{"compound": "GaB4P4Sb", "space_group": "Imm2", "method": "HISS", "unit-cell volume [Å³]": 283.0, "number of formula units Z": 2}
{"compound": "Co8Fe4SiGe3", "space_group": "No. 221", "method": "r2SCAN meta-GGA", "unit-cell volume (16 atoms) [Å³]": 184.0}
{"compound": "BaIr2Ni", "space_group": "No. 166", "method": "DFT (PBEsol)", "unit-cell volume (hexagonal axes) [Å³]": 269.7, "number of formula units Z": 3}
{"compound": "MnFeCoSb", "space_group": "No. 11", "method": "r2SCAN meta-GGA", "unit-cell volume [Å³]": 118.5, "number of atoms in the cell": 8}
{"compound": "lanthanum lutetium oxide", "space_group": "No. 221", "method": "revTPSS", "unit-cell volume [Å³]": 72.09, "number of formula units Z": 1}
{"compound": "Nb3Mo2C", "space_group": "No. 11", "method": "r2SCAN meta-GGA", "unit-cell volume (Z = 12) [Å³]": 1100, "volume per atom [Å³]": 15.28}
{"compound": "NbMoC2", "space_group": "P63/mmc", "method": "vdW-DF", "unit-cell volume [Å³]": 91.57, "number of formula units Z": 2}
{"compound": "TiGeSi", "space_group": "No. 44", "method": "r2SCAN meta-GGA", "unit-cell volume (Z = 2) [Å³]": 89.83}
{"compound": "SrMgGa2", "space_group": "No. 225", "method": "sX-LDA", "unit-cell volume [Å³]": 365.8, "number of atoms in the cell": 16}
{"compound": "DyInSe2", "space_group": "No. 166", "method": "HSE06 hybrid DFT", "unit-cell volume (hexagonal axes) [Å³]": 341.6, "number of atoms in the cell": 12}
{"compound": "NaPb2Se6I", "space_group": "Fm-3m", "method": "DFT (PBE)", "unit-cell volume [Å³]": 1191, "number of formula units Z": 4, "volume per atom [Å³]": 29.78}
{"compound": "CsRb3Li4Si2O8", "space_group": "P1", "method": "DFT (PBEsol)", "unit-cell volume [Å³]": 259.9, "number of formula units Z": 1}
{"compound": "MgHg3S4", "space_group": "No. 156", "method": "DFT (PBEsol)", "unit-cell volume [Å³]": 197.3, "number of atoms in the cell": 8}
{"compound": "BaEr3Co7Si7", "space_group": "No. 129", "method": "r2SCAN meta-GGA", "unit-cell volume (36 atoms) [Å³]": 577.8}
{"compound": "ScTi2N3", "space_group": "Immm", "method": "DFT (PBEsol)", "unit-cell volume [Å³]": 117.7, "number of formula units Z": 2}
{"compound": "LuPt", "space_group": "Cmcm", "method": "rev-vdW-DF2", "unit-cell volume [Å³]": 165.4, "number of formula units Z": 4, "volume per atom [Å³]": 20.67}
{"compound": "RbYbPt3", "space_group": "No. 164", "method": "r2SCAN meta-GGA", "unit-cell volume [Å³]": 234.7, "number of atoms in the cell": 10}
{"compound": "Cs2AgBr7", "space_group": "No. 139", "method": "r2SCAN+rVV10", "unit-cell volume [Å³]": 687.4, "number of formula units Z": 2}
{"compound": "Au2In", "space_group": "No. 139", "method": "AM05", "unit-cell volume [Å³]": 112.2, "number of atoms in the cell": 6, "volume per atom [Å³]": 18.69}
{"compound": "TaZn2", "space_group": "No. 227", "method": "DFT (PBEsol)", "unit-cell volume (24 atoms) [Å³]": 344.5, "volume per atom [Å³]": 14.35}
{"compound": "Mg3HgTe2Se2", "space_group": "Cmm2", "method": "PBEsol+D3", "unit-cell volume [Å³]": 465.0, "number of formula units Z": 2, "volume per atom [Å³]": 29.06}
{"compound": "In4GaP4As", "space_group": "No. 119", "method": "GFN1-xTB (tight binding)", "unit-cell volume [Å³]": 515.6, "number of formula units Z": 2, "volume per atom [Å³]": 25.78}
{"compound": "ZrRhGa", "space_group": "No. 189", "method": "OFR2", "unit-cell volume (Z = 3) [Å³]": 149.2}
{"compound": "MoSTe", "space_group": "No. 74", "method": "MACE-MPA-0 (machine-learned potential)", "unit-cell volume (Z = 4) [Å³]": 248.3}